VSeTe [C2/m, monoclinic] | PET-OMat-S (machine-learned potential) (remark: doubtful: it relaxed to a cell whose proportions differ from the given one's by over 8%) | unit-cell volume: 320.3 Å³ | number of formula units Z: 4
CaMgSe2 [Amm2, orthorhombic] | MS1 | unit-cell volume (24 atoms): 689.1 Å³ | volume per atom: 28.71 Å³
HfTiN [Cmmm, orthorhombic] | MACE-MPA-0 (machine-learned potential) | unit-cell volume (12 atoms): 167.5 Å³
Eu2Ru6Co9Ga2 [R-3m, rhombohedral] | PBE+U | unit-cell volume (hexagonal axes): 817.4 Å³ | number of atoms in the cell: 57 | volume per atom: 14.34 Å³
BaCuAs2 [R-3m, rhombohedral] | optB88-vdW | unit-cell volume (hexagonal axes): 290.4 Å³ | number of formula units Z: 3
Mo6Os7Pt2N3 [Cm, monoclinic] | r²SCAN | unit-cell volume: 469.8 Å³ | number of formula units Z: 2
Th2FeAl4Ge2 [I4/mmm, tetragonal] | r²SCAN | unit-cell volume: 358.6 Å³ | number of atoms in the cell: 18
Cs2SiCl2F4 [I4/mmm, tetragonal] | GGA-PBEsol | unit-cell volume (Z = 2): 403.2 Å³
Rb3LaI6 [R3] | r²SCAN | unit-cell volume (hexagonal axes, 30 atoms): 1626 Å³
La3AlS [Pm-3m] | HSE | unit-cell volume: 164.0 Å³ | number of atoms in the cell: 5 | volume per atom: 32.79 Å³
K4CdAs2 [R-3m] | LDA | unit-cell volume (hexagonal axes): 738.3 Å³ | number of atoms in the cell: 21 | volume per atom: 35.16 Å³
BaYHO2 [P4/mmm, tetragonal] | r²SCAN | unit-cell volume (Z = 1): 82.00 Å³
Na2CaMn2V2SiO12 [I41/acd, tetragonal] | r²SCAN | unit-cell volume (160 atoms): 1813 Å³
Na2TiO3 [C2/m, monoclinic] | HSE | unit-cell volume: 262.1 Å³ | number of formula units Z: 4 | volume per atom: 10.92 Å³
AgGaSe2 [Pmn21, orthorhombic] | GGA-PBEsol | unit-cell volume (8 atoms): 197.1 Å³
Na2LuScO4 [C2/m, monoclinic] | r2SCAN+rVV10 | unit-cell volume (Z = 2): 195.5 Å³ | volume per atom: 12.22 Å³